## Ti6N in P-31m
r2SCAN+rVV10 results
interfacial adhesion work W_adh with α-alumina (0001) (DFT, r²SCAN+rVV10): 3.45 J m-2

## ZrTe in P-6m2
r2SCAN+rVV10 results
interfacial adhesion work W_adh with α-alumina (0001) (DFT, r²SCAN+rVV10): 2.13 J m-2
r2SCAN+rVV10 adhesion-to-cohesion ratio on (0001) sapphire: 0.71